At the PET-OMat-S (machine-learned potential) level, Ag2PbS2Te (space group No. 44) shows a volume of the conventional unit cell (12 atoms) of 345.4 Å³.

At the r2SCAN meta-GGA level, Hf4ZrAg5 (space group P4/mmm) shows a volume of the conventional unit cell of 193.2 Å³ and a number of formula units Z of 1.

According to r2SCAN meta-GGA, Ga2AlAsSb2 (space group No. 119) has a volume of the conventional unit cell (12 atoms) of 262.1 Å³ and a volume per atom of 21.85 Å³.

At the DFT (PBEsol) level, NaLiAg2Se2 (space group No. 99) shows a volume of the conventional unit cell of 118.7 Å³, a number of formula units Z of 1 and a volume per atom of 19.78 Å³.

At the r2SCAN+rVV10 level, CeCd3As3 (space group Cmcm) shows a volume of the conventional unit cell (28 atoms) of 717.6 Å³ and a volume per atom of 25.63 Å³.

According to DFT (PBEsol), Hf4Ga2GeC (space group P-3m1) has a volume of the conventional unit cell (Z = 1) of 138.9 Å³ and a volume per atom of 17.36 Å³.

At the PBE0 level, Li2TiGeO5 (space group P4/nmm) shows a volume of the conventional unit cell (Z = 2) of 193.3 Å³.

At the optB86b-vdW level, La5IrSe4 (space group I4/mmm) shows a volume of the conventional unit cell (20 atoms) of 553.8 Å³.

At the MACE-MPA-0 (machine-learned potential) level, Ti3CN2 (space group P4/nmm) shows a volume of the conventional unit cell (12 atoms) of 117.6 Å³.

At the revPBE level, PtZr (space group Pm-3m) shows a volume of the conventional unit cell (2 atoms) of 37.94 Å³.

According to r2SCAN+rVV10, CsTlVS3 (space group No. 2) has a volume of the conventional unit cell (12 atoms) of 355.0 Å³.

According to r2SCAN meta-GGA, Na2Pb2O3 (space group C2/c) has a volume of the conventional unit cell (28 atoms) of 547.7 Å³ and a volume per atom of 19.56 Å³.